Calculated properties

Formula, Symmetry, Case, Functional, Remark, Result
GaN, -, Ca_Ga–Be_Ga center, DFT-r2SCAN, -, binding energy (positive if they attract) (Be_Ga(-1) + Ca_Ga(0) → Be_Ga–Ca_Ga(-1)) 0.44 eV; binding energy (positive if they attract) (Be_Ga(-1) + Ca_Ga(-1) → Be_Ga–Ca_Ga(-2)) -0.34 eV
GeS4Sc2, "Cccm, orthorhombic", -, DFT-PBEsol, doubtful: it relaxed to a cell whose proportions differ from the given one's by over 8%, electron effective mass 0.44 electron masses
Al7Mn3Sc3Si5, "P6_3/mmc, hexagonal", -, DFT-r2SCAN, -, permittivity at 633 nm (ε1) 6.6; permittivity at 633 nm (ε2) 24
I6Rb4Yb, "R-3c, rhombohedral", -, r2SCAN+rVV10, -, mean Bader basin volume (Rb) 30.0 Å³; mean Bader basin volume (Yb) 18.0 Å³; mean Bader basin volume (I) 55.8 Å³